Computed values

Task: estimate the PBEsol result for SnCSi (space group P3m1).
Answer: conventional cell volume 216.5 Å³, number of formula units Z 4 and volume per atom 18.04 Å³

Task: estimate the r²SCAN+U+rVV10 result for CsTlCo2Cl8 (cesium thallium cobalt chloride) (space group P-1).
Answer: conventional cell volume 354.6 Å³, number of atoms in the cell 12 and volume per atom 29.55 Å³

Q: What does N12 give for Hf2MnNi2 intermetallic (space group Immm) (remark: doubtful: it relaxed to a cell whose proportions differ from the given one's by over 8%)?
A: The conventional cell volume is 148.5 Å³, the number of atoms in the cell is 10 and the volume per atom is 14.85 Å³.

Q: What does r2SCAN give for Eu2TiN3H (space group Immm)?
A: The conventional cell volume (14 atoms) is 178.2 Å³ and the volume per atom is 12.73 Å³.

Q: What does GFN1-xTB (tight binding) give for MoSSe (space group P-3m1) (remark: doubtful: it relaxed to a cell whose proportions differ from the given one's by over 8%)?
A: The conventional cell volume (Z = 2) is 114.8 Å³.

Q: What does HSE06 give for HfTiTa4 (space group F-43m)?
A: The conventional cell volume (24 atoms) is 464.7 Å³.

Q: What does PBE+U give for DyCo3Ni4O12 (dysprosium cobalt nickel oxide) (space group Im-3)?
A: The conventional cell volume (Z = 2) is 388.0 Å³.

Task: estimate the HSE06 result for Nb3Ru5Ir4 intermetallic (space group Pmmm).
Answer: conventional cell volume 172.8 Å³ and number of atoms in the cell 12

Q: What does r²SCANh give for blue gold (AuIn2)?
A: The conventional cell volume (12 atoms) is 280.4 Å³ and the volume per atom is 23.37 Å³.

Q: What does r2SCAN give for Sc5P4S (space group I4/mmm)?
A: The conventional cell volume (Z = 2) is 371.5 Å³.

Q: What does r2SCAN give for BeP2O6 (space group I-42d)?
A: The conventional cell volume (36 atoms) is 438.5 Å³.

Q: What does HSE06 give for BaHOI (space group P63mc)?
A: The conventional cell volume is 212.6 Å³ and the number of atoms in the cell is 8.

Q: What does HSE06 give for Pb3SnSe2Te2 (space group Cm)?
A: The conventional cell volume (16 atoms) is 504.3 Å³.

Task: estimate the r²SCAN+U result for La4MgMo2O12 (space group P-1).
Answer: conventional cell volume (19 atoms) 259.2 Å³ and volume per atom 13.64 Å³

Task: estimate the HSEsol result for Cu2GeTe3 (space group Cm).
Answer: conventional cell volume (12 atoms) 312.8 Å³ and volume per atom 26.06 Å³

Q: What does PBEsol give for Cd2Sc2O5 (cadmium scandium oxide) (space group R3m)?
A: The conventional cell volume (hexagonal axes, Z = 3) is 371.4 Å³ and the volume per atom is 13.76 Å³.

Q: What does r2SCAN give for PdCu14Al intermetallic (space group Amm2)?
A: The conventional cell volume is 379.2 Å³ and the number of formula units Z is 2.

Q: What does PBEsol give for Mg2Bi3SbO12 (space group Cmm2)?
A: The conventional cell volume is 448.1 Å³ and the number of atoms in the cell is 36.

Q: What does revPBE+D3 give for pyrochlore AgSbO3?
A: The conventional cell volume is 1111 Å³ and the number of atoms in the cell is 80.

Task: estimate the HSE06 result for Zr2Te (space group P63/mmc).
Answer: conventional cell volume 144.8 Å³ and number of atoms in the cell 6

Task: estimate the PBE result for GeZr2O6 (space group C2).
Answer: conventional cell volume (Z = 2) 389.4 Å³ and volume per atom 21.63 Å³

Q: What does PET-OMat-S (machine-learned potential) give for Al4PN2Sb (space group Pmm2)?
A: The conventional cell volume is 131.9 Å³ and the number of formula units Z is 1.

Q: What does LDA give for ZrGeSb (space group P4/nmm)?
A: The conventional cell volume (6 atoms) is 121.3 Å³ and the volume per atom is 20.22 Å³.

Q: What does LDA give for HfTaAl2 intermetallic (space group Cmmm)?
A: The conventional cell volume (8 atoms) is 134.3 Å³ and the volume per atom is 16.79 Å³.

Q: What does r2SCAN give for Mg5Y intermetallic (space group P4/mmm)?
A: The conventional cell volume (Z = 1) is 144.0 Å³.

Task: estimate the LDA result for Ba2HgO2Cl2 (space group C2/m).
Answer: conventional cell volume 319.3 Å³ and number of formula units Z 2

Task: estimate the r2SCAN result for MgCu4P2 (space group P42/mnm).
Answer: conventional cell volume 189.4 Å³, number of atoms in the cell 14 and volume per atom 13.53 Å³

Q: What does PBE give for GdRh (space group Pm-3m)?
A: The conventional cell volume is 41.58 Å³ and the number of formula units Z is 1.

Task: estimate the MACE-MPA-0 (machine-learned potential) result for CrAu5 intermetallic (space group P4/mmm) (remark: not the ground state).
Answer: conventional cell volume 106.8 Å³ and number of atoms in the cell 6

Q: What does PBEsol give for inverse perovskite Sc3AlC?
A: The conventional cell volume is 89.15 Å³ and the number of formula units Z is 1.

Task: estimate the PBEsol result for TaNbP2 (tantalum niobium phosphide) (space group Pmm2).
Answer: conventional cell volume 62.12 Å³, number of atoms in the cell 4 and volume per atom 15.53 Å³

Task: estimate the r2SCAN result for V6CoGe (vanadium cobalt germanide) (space group Pm-3).
Answer: conventional cell volume (8 atoms) 102.7 Å³